hafnium tantalum germanide HfTaGe in Fmmm; LDA; cell volume 410.2 Å³; number of atoms in the cell 24; volume per atom 17.09 Å³
InGa2SbAs2 in P3m1; GGA-PBE; volume of the unit cell (6 atoms) 166.6 Å³
scandium sulfide Sc2S in P-3m1; r²SCAN; cell volume V (Z = 1) 62.41 Å³
chalcostibite copper antimony disulphide; BEEF-vdW; volume of the unit cell 355.4 Å³; number of atoms in the cell 16
Ga2NP in P-3m1; vdW-DF-cx; volume of the unit cell (Z = 1) 52.10 Å³; volume per atom 13.03 Å³
rhenium aluminum silicide Re3Al2Si4 in Fmmm; r²SCAN; conventional cell volume 478.8 Å³; number of formula units Z 4
mercury zinc selenide HgZn3Se4 in P-4m2; PET-OMat-S (machine-learned potential); volume of the unit cell 202.2 Å³; number of formula units Z 1
NdOs4P12 in Im-3; r²SCAN; unit cell volume (Z = 2) 531.4 Å³
CrPS in P213; r²SCAN; volume of the unit cell (12 atoms) 196.6 Å³; volume per atom 16.38 Å³
Ca2Ag2Ga3 in C2/m; r²SCAN; volume of the unit cell 293.7 Å³; number of formula units Z 2
AgSc2O2(PO4) in P42/mcm; r2SCAN+rVV10; volume of the unit cell 237.8 Å³; number of formula units Z 2; volume per atom 11.89 Å³
intermetallic Li2La2Co15 in R-3m; r²SCAN; unit-cell volume (hexagonal axes) 764.9 Å³; number of atoms in the cell 57
2H-PbI2 in P-3m1; r2SCAN+rVV10; volume of the conventional unit cell 127.9 Å³; number of formula units Z 1
intermetallic W5AuBi in Pm; r²SCAN; unit cell volume (70 atoms) 1312 Å³
LiAg7Ga8O16 in P1; r2SCANh; cell volume V 424.3 Å³; number of atoms in the cell 32
zinc indium aluminum telluride Zn3InAlTe6 in R3; r²SCAN; unit cell volume (hexagonal axes, Z = 3) 1033 Å³
scandium vanadium oxide ScVO3 in Pnma; GGA-PBEsol; conventional cell volume 198.8 Å³; number of formula units Z 4
Ga2Al2BN5 in Imm2; GGA-PBEsol; conventional cell volume (Z = 2) 196.1 Å³; volume per atom 9.806 Å³
SrSnGe in P-6m2; GGA-PBEsol; unit cell volume 85.57 Å³; number of atoms in the cell 3
hafnium disilicide in Fddd; GGA-PBEsol; conventional cell volume (Z = 8) 377.5 Å³
dipotassium selenide in Fdd2; PBEsol+D3; cell volume V 803.7 Å³; number of atoms in the cell 24
CaCu4Ag in Cmmm; r²SCAN; unit cell volume 190.9 Å³; number of atoms in the cell 12
intermetallic MnFeNi6 in P4/mmm; GGA-PBEsol; unit cell volume (Z = 1) 85.75 Å³
V2TiMoO8 in Cmm2; GGA-PBEsol; cell volume V 244.5 Å³; number of formula units Z 2